* PrMg (Pm-3m): DFT (r2SCAN) Fermi-level DOS projected onto Pr 5d orbitals (per eV per Pr atom) 1.73
* NaLiZn2F6 (C2/c): r2SCAN shifted to the HSE06 gap optical absorption edge at 1 μm⁻¹ (direct transitions only) 7.08 eV, calculated optical absorption onset relative to Eg 0.39 eV, optical absorption edge at 10 μm⁻¹ (direct transitions only) 7.75 eV, direct contribution to the absorption coefficient at 589 nm 0.00 per μm, η_max of an ideal 0.5 μm thick solar cell (direct transitions only) 0.0 %
* I4BrF3 (No. 44): PBEsol+D3 isotropic shear modulus μ (Hill approximation) 7.01 GPa, E_Hill 18.99 GPa, maximum phonon frequency at Γ (simulation cell) 403.8 cm⁻¹, Poisson's ratio (Hill) 0.355, polycrystalline longitudinal sound velocity 2.467 km/s, transverse wave speed cT in a polycrystalline solid 1.169 km/s
* MgCd2S2Te (No. 156): DFT-PBEsol lowest ω_opt(Γ) (< 0 if imaginary) 31.01 cm⁻¹, mean κ_lat (T = 300 K) 5.001 W/(m·K), lattice thermal conductivity perpendicular to the c axis at 300 K 5.862 W/(m·K), lattice thermal conductivity parallel to c (300 K) 3.279 W/(m·K), orientation-averaged phonon thermal conductivity at 300 K for isotopically pure material 5.133 W/(m·K)
* Mg0.6Hf0.4O1.4/WS2 monolayer: DFT (r2SCAN) (remark: a learned potential made the glass; this method failed its lab check) ρ (insulator) 6.130 g cm⁻³, high-frequency dielectric constant of the insulator 3.437
* CuPdNi (No. 107), double counting: fixed, bands: r2scan, kelvin: 600: r2SCAN+DMFT at 600 K with a fixed double counting percentage of magnetic-ion-derived states at the poorer edge of the DMFT gap Eg, reported as 0 if Eg is zero or set by a wide band 0.00 %
* AuPt2Ca6 (No. 162): DFT-PBEsol DOS within ~0.4 eV of EF 0.517 states/eV per atom
* BAs, aluminum hopping between interstitial positions, zinc-blende, q=+1: RPA+ on HSE06's orbitals (remark: In r2SCAN a form with the displaced host atom further from the guest, or the host further rearranged, lies up to 0.7 eV below the lowest compact form; this method missed its lab check) migration energy for three-dimensional diffusion 0.92 eV
* SmSb2O4Cl (No. 123): SOGGA DOS within ~0.2 eV of EF 0.749 states/eV per atom, spin polarization ratio near the Fermi energy 99.86 %, maximum site-projected spin moment 4.979 μB
* Ba6Pt2P (C2/m): r2SCAN+rVV10 minimum barium–platinum bond distance d_min 3.10 angstrom, minimum barium–phosphorus bond distance d_min 3.15 angstrom
* Zn2Ni6Ca3 (No. 229): DFT (r2SCAN) Ca-site Vzz 2.22 ×10²¹ V/m², η of the EFG at Ca 0.00, size of the Ca NMR quadrupolar coupling CQ 2.19 MHz, highest NQR transition frequency for Ca 0.468 MHz, Ni-site Vzz 2.19 ×10²¹ V/m², η of the EFG at Ni 0.46
* Mo2WS3Te3 (No. 8), ultrathin sheet, 1-layer slab: HISS (remark: doubtful) conduction band minimum below the vacuum level 4.86 eV